| crystal | symmetry | system | functional | remark | result |
|---|---|---|---|---|---|
| Y2LaNC2 | P-3m1, #164 | -2% equibiaxial strain in (0001) | HSE | - | lowest optical phonon at the zone centre (negative if imaginary) 102.0 cm⁻¹ |
| NaPuO(PO4) | C2/c | - | r²SCAN+U | - | electrons per atom (filled shells, Pu 6d) 1.4; band centre from the valence band top (filled shells, Pu 6d) -4.23 eV; electrons per atom (filled shells, Pu 5f) 4.8; band centre from the valence band top (filled shells, Pu 5f) -1.37 eV; electrons per atom (filled shells, P 3p) 1.0; band centre from the valence band top (filled shells, P 3p) -6.08 eV |
| MnCaTl2Cl6 | R-3, #148 | - | HSE | - | theoretical least direct gap 5.17 eV; theoretical band gap with spin-orbit coupling 4.81 eV |
| ULi4O5 | I4/m, #87 | - | r²SCAN, harmonic | - | lowest optical phonon at Γ (negative if imaginary) by r2SCAN 181 cm⁻¹; highest phonon at Γ without the LO shift by r2SCAN 717 cm⁻¹; lowest phonon among the waves that double the cell (negative if imaginary) by r2SCAN 78 cm⁻¹; most imaginary phonon (negative, or 0 if there is none) by r2SCAN 0 cm⁻¹; top of the phonon spectrum by r2SCAN 768 cm⁻¹; mean phonon frequency by r2SCAN 336 cm⁻¹ |
| Zn2NbTi3 | Cmmm, #65 | - | r²SCAN | - | mean Bader basin volume (Ti) 12.1 Å³; mean Bader basin volume (Nb) 21.6 Å³; mean Bader basin volume (Zn) 19.1 Å³ |
| C15H9BF2O3 | P-1 | - | r²SCAN+rVV10 | - | energy above hull 206 meV/atom; cohesive energy 5.57 eV/atom; density 1.63 g/cm³ |
| CuK2P | Cmcm, #63 | - | r²SCAN+rVV10 | - | electron density of states mass 0.49 m_e; effective density of conduction states at 300 K 8.6e+18 per cm³; distance to the next conduction band 0.49 eV; hole mass 3.1 m_e; hole density of states mass 2.8 m_e; effective density of valence states at 300 K 1.2e+20 per cm³ |
| Rb6AlSb3 | P21/m | holes | HSE06 with spin–orbit coupling | - | highest power factor over relaxation time (300 K) 4.1 ×10¹⁰ W/(m K² s); highest power factor over relaxation time (600 K) 6.4 ×10¹⁰ W/(m K² s); highest power factor over relaxation time (900 K) 6.8 ×10¹⁰ W/(m K² s) |
| In2BrCl | Amm2, #38 | - | r²SCAN+rVV10 | - | hole mass (along a) 0.18 m_e; hole mass (along b) 0.35 m_e; hole mass (along c) 1.6 m_e |
| NpAgY2O8 | C2/m, #12 | - | HSE | - | theoretical least direct gap 2.25 eV; theoretical band gap with spin-orbit coupling 2.19 eV; theoretical least direct gap with spin-orbit coupling 2.24 eV |
| Al4Cu3CeO12 | Im-3, #204 | - | r²SCAN | the magnetic order is undecided | largest atomic moment 0.23 μB; magnetisation 0.06 T; size of the spin polarisation at Fermi level 100 %; lead of parallel spins over the best other order 1 meV per magnetic atom |
| HgCa2LiF8 | P-1, #2 | - | r²SCAN | - | electron mass (at 2° from [1−10]) 4.0 m_e; electron mass (at 24° from [110]) 28 m_e |
| Zn17NbSc | R3m, #160 | - | r²SCAN | - | volume 14.6 Å³ per atom |
| Sr6AuC2N7 | P2_12_12, #18 | - | r²SCAN | - | field gradient's asymmetry (C) 0.02 |
| MnInAlTe4 | I-4 | - | r²SCAN+rVV10 | without LO-TO splitting | highest zone-center phonon frequency 314 cm⁻¹ |
| InAu3Pd7 | P1, #1 | - | r²SCAN | - | mean Bader basin volume (Pd) 15.6 Å³; mean Bader basin volume (Au) 17.5 Å³; mean Bader basin volume (In) 14.3 Å³ |